First-principles data

IrAg2Zn8 (space group Immm) / r2SCAN / reflectance at a wavelength of 450 nm: 56 % / reflectance at a wavelength of 550 nm: 54 % / reflectance at a wavelength of 633 nm: 59 % / reflectance at a wavelength of 650 nm: 60 %
ErZrSb (space group No. 139) / r2SCAN / reflectance at a wavelength of 450 nm: 42 % / reflectance at a wavelength of 550 nm: 42 % / reflectance at a wavelength of 633 nm: 43 % / reflectance at a wavelength of 650 nm: 43 %
Hf6ZrTi (space group No. 38) / r2SCAN / reflectance at a wavelength of 450 nm: 56 % / reflectance at a wavelength of 550 nm: 60 % / reflectance at a wavelength of 633 nm: 57 % / reflectance at a wavelength of 650 nm: 56 %
HfMn4Ga (space group F-43m) / r2SCAN / reflectance at a wavelength of 450 nm: 52 % / reflectance at a wavelength of 550 nm: 62 % / reflectance at a wavelength of 633 nm: 64 % / reflectance at a wavelength of 650 nm: 64 %
Li3Cu4F12 (space group Im-3) / r2SCAN / reflectance at a wavelength of 450 nm: 2 % / reflectance at a wavelength of 550 nm: 4 % / reflectance at a wavelength of 633 nm: 1 % / reflectance at a wavelength of 650 nm: 0.0 %
L12 TiPt3 (space group Pm-3m) / r2SCAN / reflectance at a wavelength of 450 nm: 69 % / reflectance at a wavelength of 550 nm: 60 % / reflectance at a wavelength of 633 nm: 62 % / reflectance at a wavelength of 650 nm: 62 %
Ba2Au4Ge3Bi (space group No. 115) / r2SCAN / reflectance at a wavelength of 450 nm: 50 % / reflectance at a wavelength of 550 nm: 48 % / reflectance at a wavelength of 633 nm: 46 % / reflectance at a wavelength of 650 nm: 49 %
Sc4GaGeC2 (space group P-6m2) / r2SCAN / reflectance at a wavelength of 450 nm: 41 % / reflectance at a wavelength of 550 nm: 51 % / reflectance at a wavelength of 633 nm: 57 % / reflectance at a wavelength of 650 nm: 57 %